Simulation summary

* wurtzite AlN in P63mc, C on N's site next to a vacancy of Al: r²SCAN (remark: C_N–v_Al(+2) can rearrange into a lower defect; C_N–v_Al(+2) may not be converged; C_N–v_Al can rearrange into a lower defect; v_Al can rearrange into a lower defect) binding energy of the complex for (C_N-Va_Al)^{••} from C_N^{•} + Va_Al^{•} (isolated defects minus complex) 4.88 eV
* Na5P3O10·6H2O in P-1: r2SCAN+rVV10 magnetic moment per atom 0.0 μB per atom
* Rh2InSn2 in Pmmn: r²SCAN rigidity modulus 42.0 GPa, Young's modulus of elasticity 113 GPa, negative ratio of transverse to axial strain 0.35, crystallographic density D_x 9.55 g cm⁻³, K 126 GPa, A^U 0.09
* B2AsN in P-4m2, +0.5% biaxial strain in the (001) plane: MACE-MPA-0 (machine-learned potential) (remark: doubtful: it relaxed to a cell whose proportions differ from the given one's by over 8%) lowest optical-branch frequency at the BZ center (negative for an imaginary mode) 314.2 cm^-1
* zinc-blende GaSb, Va_Sb–H_i center: HSE (remark: v_Sb–H_i(-1) can rearrange into a lower defect; v_Sb–H_i can rearrange into a lower defect; shallow levels aren't counted) lowest stable charge state -1 e
* Ga4P2NSb in Cm: PET-OMat-S (machine-learned potential) volume per atom 20 Å^3/atom
* Co6O5F7 in P1: r2SCAN+U E_hull 134 meV per atom, crystallographic density D_x 5.01 g cm⁻³
* LaGeN2 in C2/c: r²SCAN splitting of the top two valence bands 0.08 eV
* K4Ce3HfSe8 in R-3m: r2SCAN+rVV10 magnetic moment per atom 0.2 μB per atom
* Sc6GaN7 in R-3: PET-OMat-S (machine-learned potential) lowest optical-branch frequency at the BZ center (negative for an imaginary mode) 117.2 cm^-1, average κ_L at 300 K 5.702 W/(m K), phonon thermal conductivity κ_ph in the plane normal to c at 300 K 5.618 W/(m K), c-axis component of the lattice thermal conductivity tensor at 300 K 5.871 W/(m K), directionally averaged lattice thermal conductivity at 300 K without isotope scattering 5.706 W/(m K)
* ordered Y2Se0.5Te2.5 in C2/m: r²SCAN a-axis lattice constant 18.82 angstrom, unit-cell parameter b 4.306 angstrom, unit-cell parameter c 8.680 angstrom, crystallographic density D_x 5.218 g cm⁻³, avg. NN distance r_NN 2.997 angstrom, lattice parameter β (conventional cell) 104.0 degrees
* Nd2O2(CN2) in P-3m1, free carriers (electrons): r2SCAN + spin-orbit coupling 300 K Seebeck coefficient when doped to 1e+18 carriers per cubic centimeter -618 uV/K, 300 K Seebeck coefficient when doped to 1e+19 carriers per cubic centimeter -421 uV/K, 300 K Seebeck coefficient when doped to 1e+20 carriers per cubic centimeter -230 uV/K, 300 K Seebeck coefficient when doped to 1e+21 carriers per cubic centimeter -73 uV/K
* Ti2Pt2TlSb in I-42d: PET-OMat-S (machine-learned potential) volume per atom 20 Å^3/atom
* Co2Ir3Al4 in Pmmm: r²SCAN (remark: doubtful: it includes the strain energy of another functional's geometry) ΔH_f -0.4 eV per atom
* Rh2Si on InGaAs2(110): r²SCAN interface energy per unit area 1.01 J m-2
* Al0.6875Ga0.3125As0.5625Sb0.4375/Al0.375In0.625As heterojunction, (001) orientation, at the in-plane lattice constant of InP: HSE06 + spin-orbit coupling electron barrier from Al0.6875Ga0.3125As0.5625Sb0.4375 into Al0.375In0.625As -0.626 eV, hole barrier from Al0.6875Ga0.3125As0.5625Sb0.4375 into Al0.375In0.625As 0.249 eV, theoretical energy gap of Al0.6875Ga0.3125As0.5625Sb0.4375 1.526 eV, theoretical energy gap of Al0.375In0.625As 1.149 eV